At the r²SCAN+rVV10 level, cubic Laves phase ZrCr2 shows a ΔEf of 0.2 eV atom⁻¹. At the r²SCAN level, BaAgInF6 (#149) shows a dominant Raman mode frequency of 489 cm⁻¹, a strongest Raman peak area as % of total spectral area of 58, a Raman scattering efficiency of the most intense mode of 28 ×10⁻⁹ per cm per sr, a Raman scattering efficiency dS/dΩ summed over all modes of 47 ×10⁻⁹ per cm per sr and a Tr(ε∞)/3 of 2.23. At the r²SCAN level, SrPdRuO6 (#149) shows a ΔEf of -1.3 eV atom⁻¹. According to mBEEF, CoPtGeSi (#26) has a theoretical band gap Eg of 0.0 eV. According to PBEsol+DMFT, ZnNi2Br6 (#162) (fixed CdNi2Br6 cell) has a max. long-lived d moment (PM state) of 1.881 μ_B and a maximum equal-time d-shell moment of 1.914 μ_B. According to HSE06, ordered Mg0.4Hg0.4Zn0.2S (#160) (under biaxial strain of -2.25% in the (11-20) plane) (remark: without LO-TO splitting) has a maximum zone-center phonon frequency (no LO-TO splitting) of 404 cm⁻¹. According to r²SCAN, MgPdPt2O6 (#65) (temperature: 300 K) has a lattice thermal conductivity (κl) along [100] of 29 W/mK, a κL along b of 20 W/mK and a phonon thermal conductivity parallel to c of 40 W/mK. According to PBEsol, Ti3TaIn2 (#164) has a ρ0λ within the basal plane of 18.06 10⁻¹⁶ Ω m², a c-axis resistivity–mean free path product of 22.60 10⁻¹⁶ Ω m², a ν_VRH of 0.319, a vL (polycrystal) of 4.841 km/s, a polycrystalline shear wave velocity of 2.494 km/s and an elastic Debye temperature θD of 318.4 K.